At the r2SCAN + spin-orbit coupling level, positive charge carriers (holes) in LaY3(BO3)4 (space group #155) shows a S (300 K, doping 1e+18 cm⁻³) of 584 uV/K, a S (300 K, doping 1e+19 cm⁻³) of 387 uV/K, a S (300 K, doping 1e+20 cm⁻³) of 200 uV/K and a S (300 K, doping 1e+21 cm⁻³) of 74 uV/K. At the HSE06 + spin-orbit coupling level, positive charge carriers (holes) in YNbN2 (space group #194) shows a S (300 K, doping 1e+18 cm⁻³) of 308 uV/K, a S (300 K, doping 1e+19 cm⁻³) of 134 uV/K and a S (300 K, doping 1e+20 cm⁻³) of 39 uV/K. According to HSE06 + spin-orbit coupling, n-type carriers in Ba3Ca2Si2N6 (space group #15) has a S (300 K, doping 1e+18 cm⁻³) of -417 uV/K, a S (300 K, doping 1e+19 cm⁻³) of -226 uV/K and a S (300 K, doping 1e+20 cm⁻³) of -77 uV/K. At the r2SCAN + spin-orbit coupling level, n-type carriers in BaNb2O4 (space group #57) (remark: The undoped crystal's own electrons and holes change the coefficient by 10 μV/K or more up to 10¹⁸ per cm³ at 900 K, and the second set's often at heavier doping and lower temperature too. Those values hang on the gap, and on giving electrons and holes the same relaxation time. r2SCAN usually makes a gap too narrow) shows a S (300 K, doping 1e+18 cm⁻³) of -664 uV/K, a S (300 K, doping 1e+19 cm⁻³) of -466 uV/K, a S (300 K, doping 1e+20 cm⁻³) of -270 uV/K and a S (300 K, doping 1e+21 cm⁻³) of -94 uV/K. According to HSE06 + spin-orbit coupling, positive charge carriers (holes) in delafossite AgGaO2 (space group #166) has a S (300 K, doping 1e+18 cm⁻³) of 694 uV/K, a S (300 K, doping 1e+19 cm⁻³) of 496 uV/K, a S (300 K, doping 1e+20 cm⁻³) of 301 uV/K and a S (300 K, doping 1e+21 cm⁻³) of 126 uV/K. At the HSE06 + spin-orbit coupling level, holes in Na5CuO2S (space group P4/mmm) shows a S (300 K, doping 1e+18 cm⁻³) of 642 uV/K, a S (300 K, doping 1e+19 cm⁻³) of 446 uV/K, a S (300 K, doping 1e+20 cm⁻³) of 264 uV/K and a S (300 K, doping 1e+21 cm⁻³) of 120 uV/K. At the r2SCAN + spin-orbit coupling level, holes in 57R-SiC (space group R3m) shows a S (300 K, doping 1e+18 cm⁻³) of 617 uV/K, a S (300 K, doping 1e+19 cm⁻³) of 420 uV/K, a S (300 K, doping 1e+20 cm⁻³) of 228 uV/K and a S (300 K, doping 1e+21 cm⁻³) of 72 uV/K. At the r2SCAN + spin-orbit coupling level, positive charge carriers (holes) in Li8PbO6 (space group #148) shows a S (300 K, doping 1e+18 cm⁻³) of 773 uV/K, a S (300 K, doping 1e+19 cm⁻³) of 575 uV/K, a S (300 K, doping 1e+20 cm⁻³) of 378 uV/K and a S (300 K, doping 1e+21 cm⁻³) of 191 uV/K. At the r2SCAN + spin-orbit coupling level, holes in hexagonal ZnIn2S4 (space group P-3m1) (remark: The undoped crystal's own electrons and holes change the coefficient by 10 μV/K or more up to 10¹⁹ per cm³ at 600 K and up to 10²⁰ at 900 K, and the second set's often at heavier doping and lower temperature too. Those values, of which some even have their sign reversed, hang on the gap, and on giving electrons and holes the same relaxation time. r2SCAN usually makes a gap too narrow. HSE06 gives these bands a gap of 1.00 eV) shows a S (300 K, doping 1e+18 cm⁻³) of 679 uV/K, a S (300 K, doping 1e+19 cm⁻³) of 480 uV/K, a S (300 K, doping 1e+20 cm⁻³) of 280 uV/K and a S (300 K, doping 1e+21 cm⁻³) of 79 uV/K. At the r2SCAN + spin-orbit coupling level, positive charge carriers (holes) in C3H4AgN3 (space group #33) shows a S (300 K, doping 1e+18 cm⁻³) of 722 uV/K, a S (300 K, doping 1e+19 cm⁻³) of 524 uV/K, a S (300 K, doping 1e+20 cm⁻³) of 325 uV/K and a S (300 K, doping 1e+21 cm⁻³) of 123 uV/K. At the HSE06 + spin-orbit coupling level, positive charge carriers (holes) in Sr3CaTe4 (space group #65) shows a S (300 K, doping 1e+18 cm⁻³) of 454 uV/K, a S (300 K, doping 1e+19 cm⁻³) of 260 uV/K, a S (300 K, doping 1e+20 cm⁻³) of 97 uV/K and a S (300 K, doping 1e+21 cm⁻³) of 27 uV/K. At the r2SCAN + spin-orbit coupling level, n-type carriers in Y2ZrO5 (space group #62) shows a S (300 K, doping 1e+18 cm⁻³) of -463 uV/K, a S (300 K, doping 1e+19 cm⁻³) of -268 uV/K and a S (300 K, doping 1e+20 cm⁻³) of -102 uV/K. At the r2SCAN + spin-orbit coupling level, n-type carriers in NH4VO2(SO4)·3H2O (space group #4) (remark: The electrons are so heavy that they may hop rather than move in bands, which the calculation assumes) shows a S (300 K, doping 1e+18 cm⁻³) of -753 uV/K, a S (300 K, doping 1e+19 cm⁻³) of -554 uV/K, a S (300 K, doping 1e+20 cm⁻³) of -356 uV/K and a S (300 K, doping 1e+21 cm⁻³) of -160 uV/K. According to HSE06 + spin-orbit coupling, holes in CsZn2(BO3)Cl2 (space group R32) has a S (300 K, doping 1e+18 cm⁻³) of 670 uV/K, a S (300 K, doping 1e+19 cm⁻³) of 471 uV/K, a S (300 K, doping 1e+20 cm⁻³) of 274 uV/K and a S (300 K, doping 1e+21 cm⁻³) of 89 uV/K. At the r2SCAN + spin-orbit coupling level, n-type carriers in YAlWO6 (space group #163) shows a S (300 K, doping 1e+18 cm⁻³) of -530 uV/K, a S (300 K, doping 1e+19 cm⁻³) of -334 uV/K, a S (300 K, doping 1e+20 cm⁻³) of -156 uV/K and a S (300 K, doping 1e+21 cm⁻³) of -70 uV/K. According to r2SCAN + spin-orbit coupling, n-type carriers in In7RhGeO8 (space group #216) has a S (300 K, doping 1e+18 cm⁻³) of -274 uV/K, a S (300 K, doping 1e+19 cm⁻³) of -109 uV/K and a S (300 K, doping 1e+20 cm⁻³) of -30 uV/K. At the HSE06 + spin-orbit coupling level, positive charge carriers (holes) in CsLuS2 (space group #166) shows a S (300 K, doping 1e+18 cm⁻³) of 503 uV/K, a S (300 K, doping 1e+19 cm⁻³) of 310 uV/K, a S (300 K, doping 1e+20 cm⁻³) of 150 uV/K and a S (300 K, doping 1e+21 cm⁻³) of 53 uV/K. At the r2SCAN + spin-orbit coupling level, positive charge carriers (holes) in Lu2Si2O7 (space group #96) (remark: The holes are so heavy that they may hop rather than move in bands, which the calculation assumes) shows a S (300 K, doping 1e+18 cm⁻³) of 803 uV/K, a S (300 K, doping 1e+19 cm⁻³) of 605 uV/K, a S (300 K, doping 1e+20 cm⁻³) of 406 uV/K and a S (300 K, doping 1e+21 cm⁻³) of 207 uV/K. According to r2SCAN + spin-orbit coupling, n-type carriers in Sr6TiO8 (space group #225) has a S (300 K, doping 1e+18 cm⁻³) of -630 uV/K, a S (300 K, doping 1e+19 cm⁻³) of -436 uV/K, a S (300 K, doping 1e+20 cm⁻³) of -260 uV/K and a S (300 K, doping 1e+21 cm⁻³) of -114 uV/K. At the HSE06 + spin-orbit coupling level, n-type carriers in Ca3MoO6 (space group #14) shows a S (300 K, doping 1e+18 cm⁻³) of -556 uV/K, a S (300 K, doping 1e+19 cm⁻³) of -361 uV/K, a S (300 K, doping 1e+20 cm⁻³) of -193 uV/K and a S (300 K, doping 1e+21 cm⁻³) of -92 uV/K. According to r2SCAN+U + spin-orbit coupling, electrons in 2H-AgCoO2 (space group P63/mmc) has a S (300 K, doping 1e+18 cm⁻³) of -603 uV/K, a S (300 K, doping 1e+19 cm⁻³) of -405 uV/K, a S (300 K, doping 1e+20 cm⁻³) of -213 uV/K and a S (300 K, doping 1e+21 cm⁻³) of -68 uV/K. At the r2SCAN + spin-orbit coupling level, positive charge carriers (holes) in NdIrSi3 (space group #107) (remark: The undoped crystal's own electrons and holes change the coefficient by 10 μV/K or more up to 10²¹ per cm³ at 300 K, up to 10²¹ at 600 K and up to 10²¹ at 900 K, and the second set's often at heavier doping and lower temperature too. Those values hang on the overlap, and on giving electrons and holes the same relaxation time. In the DFT code and without spin-orbit coupling, HSE06 gives these bands no gap) shows a S (300 K, doping 1e+18 cm⁻³) of 2 uV/K, a S (300 K, doping 1e+19 cm⁻³) of 2 uV/K, a S (300 K, doping 1e+20 cm⁻³) of 2 uV/K and a S (300 K, doping 1e+21 cm⁻³) of 4 uV/K. According to HSE06 + spin-orbit coupling, positive charge carriers (holes) in LaZr2F11 (space group #72) (remark: The holes are so heavy that they may hop rather than move in bands, which the calculation assumes) has a S (300 K, doping 1e+18 cm⁻³) of 732 uV/K, a S (300 K, doping 1e+19 cm⁻³) of 534 uV/K, a S (300 K, doping 1e+20 cm⁻³) of 336 uV/K and a S (300 K, doping 1e+21 cm⁻³) of 147 uV/K. At the HSE06 + spin-orbit coupling level, electrons in BaGa2O4 (space group Cc) shows a S (300 K, doping 1e+18 cm⁻³) of -373 uV/K, a S (300 K, doping 1e+19 cm⁻³) of -186 uV/K and a S (300 K, doping 1e+20 cm⁻³) of -55 uV/K.